Computed values

crystal; space group; case; measured; functional; remark; result
CSe2; P63/mmc; -; -; rev-vdW-DF2; -; mean atomic volume 16.2 Å³/atom
CaMn2O5; Pmmn; +3% uniaxial strain along [001]; -; M06-SX; -; calculated band-gap energy 2.23 eV
Na2Mn2TaSe6; C2/m; -; -; DFT-r2SCAN; -; modulus of the Mn atomic spin moment with SO coupling 4.11 μ_B
YMg2Bi2; P-3m1, no. 164; -; -; r²SCAN+rVV10; -; density of states at the Fermi level 0.44 per eV per atom
Mg2Cu3Zn; P63/mmc; -; -; DFT-r2SCAN; -; "reflectivity at 450 nm 68 %; reflectivity at 550 nm 75 %; reflectivity at 633 nm 77 %; reflectivity at 650 nm 77 %"
Be2Sn2As3P; C2, no. 5; -; -; DFT-r2SCAN; -; "RI for light linearly polarised in the direction θ = 79° (from z), φ = 0° (from x) 3.242; index of refraction for b-polarized light 3.362; RI for light linearly polarised in the direction θ = 11° (from z), φ = 180° (from x) 3.366"
ZrIrCuGa; F-43m; -; -; OFR2; -; N(E) within ~0.4 eV of E_F 0.607 states/eV per atom
Rb4AgH5; R-3m, no. 166; lattice fixed to that of Rb4KH5; -; evGW@r²SCAN; -; calculated direct band gap 3.636 eV
Ca(OH)F; Pmn2_1, no. 31; -; -; DFT-r2SCAN; -; "m_h* (∥ a) 2.2 m0; hole mass parallel to the c-axis 14 m0; m_h* along b 50 m0"
KCON5; P2_1/c, no. 14; -; -; r²SCAN + spin-orbit coupling; -; "spin splitting ΔE_VB 0.00 meV; valence-band spin-splitting coefficient α 0.00 eV Å; CB spin splitting 0.00 meV; conduction-band spin-splitting coefficient α 0.00 eV Å"
Ca2MgPAs; Cmc2_1, no. 36; (010)-plane biaxial strain: +0.8%; -; DFT-r2SCAN; -; static relative permittivity 14.7
Ba6RhN; C2/m, no. 12; -; -; r²SCAN+rVV10; -; "nearest-neighbour Ba–N distance 2.76 Å; nearest-neighbour Ba–Rh distance 2.98 Å"
Ba7SrCaSi12O15(CN2)6N8; P1, no. 1; -; -; PBE0; -; heat of formation -1.78 eV per atom
LiCu2F4; Fd-3m, no. 227; -; -; SevenNet-l3i5 (machine-learned potential); -; mean atomic volume 11.8 Å³/atom
BaBiSbO6; P-31c, no. 163; Sb vacancy defect; -; r²SCAN with HSE06 band edges; -; "no. of unpaired electrons for defect charge +3 4; no. of unpaired electrons for defect charge +2 1; no. of unpaired electrons for defect charge 0 1; no. of unpaired electrons for defect charge -1 0.00; no. of unpaired electrons for defect charge -2 1; no. of unpaired electrons for defect charge -3 0.00"
CdZnSe2; P3m1; -; -; DFT-r2SCAN; signs depend on the cell's orientation; "SHG tensor component d33 37.0 pm/V; SHG tensor component d31 -7.96 pm/V; SHG tensor component d22 -1.18 pm/V"
WOI3; P4_2/mnm, no. 136; -; -; r²SCAN+U+rVV10 and HSE06; -; frequency of the highest polar LO mode 696 1/cm
two-layer MnAs2Te4; -; -; -; r²SCAN+rVV10; this method failed a lab check: work of separation; energy per unit area required to separate the layers 0.334 J m⁻²
Ba3Y2WO9; P-3m1, no. 164; -; -; DFT-r2SCAN; -; "E_hull 0.0 meV/atom; E_coh 6.46 eV per atom; density ρ 6.54 g/cm³; heat of formation with spin-orbit effects included -3.263 eV per atom"
FeOsTe4; P2/m, no. 10; -; -; DFT-r2SCAN; -; electron effective mass 1.40 m0
C-type La2O3; -; (1 1 0) facet, LaO2 termination above O, from the bulk band edges; -; DFT-r2SCAN; -; surface ionization potential 4.48 eV
TaS2; P6_3/mmc, no. 194; face: (0 0 1); -; DFT-r2SCAN; -; "dominant facet family's share of the equilibrium crystal shape (ECS) area 89 %; particle elongation (Gibbs–Wulff construction) 1; relative area of the {0001} form in the equilibrium morphology 89 %"
Mo4GaSnC2; P-6m2, no. 187; -; -; DFT-r2SCAN; -; maximum ρλ over the transport axes 20.3 ×10⁻¹⁶ Ω m²
Cu2CdSnTe2Se2; Fmm2, no. 42; electron carriers; -; HSE06 + spin-orbit coupling; -; "maximum PF/τ at 300 K 2.7 ×10¹⁰ W/(m K² s); maximum PF/τ at 600 K 7.7 ×10¹⁰ W/(m K² s); maximum PF/τ at 900 K 14 ×10¹⁰ W/(m K² s)"
AgCuNi2O4; P-6m2, no. 187; -; -; DFT-HSE06; -; magnetic moment per atom 0.25 μB/atom
amorphous Hf66Si21Al13 oxynitride with 10% N; -; -; -; r²SCAN+rVV10; a learned potential made the glass; density ρ 7.54 g/cm³
amorphous La2Hf2O7; -; Zr on Hf's site, mean over sites; -; DFT-HSE06; "this method failed its lab check; a learned potential made the glass"; "trap level E_t − E_v (0/-1) 4.83 eV; trap depth E_c − E_t (0/-1) 0.50 eV"
Heusler Co2NbSn; -; -; density 9.43 g/cm³ (AlCu2Mn type, X-ray density); DFT-r2SCAN; -; "elastic shear modulus 85.6 GPa; Young modulus 223 GPa; ν 0.30; density ρ 9.36 g/cm³; bulk modulus under hydrostatic loading 187 GPa; universal anisotropy index (5G_V/G_R + K_V/K_R − 6) 0.44"
C14H18Ag2Br4N2; P2_1/c, no. 14; -; -; r²SCAN+rVV10; -; "1s orbital population per H atom (occupied states) 0.7; H 1s-band center vs. VBM (occupied states) -6.29 eV; 4p orbital population per Br atom (occupied states) 5.6; Br 4p-band center vs. VBM (occupied states) -1.59 eV"
SrIn2P2; R-3m, no. 166; -; -; PET-OMat-S (machine-learned potential); -; lowest q = 0 optical phonon frequency ν_opt (minus sign if imaginary) 53.26 1/cm
BaSbAsO6; P-31m, no. 162; -; -; DFT-HSE06; -; calculated band-gap energy 4.55 eV
K2NbO3F; I4mm, no. 107; -; -; DFT-r2SCAN; -; mean atomic volume 15.3 Å³/atom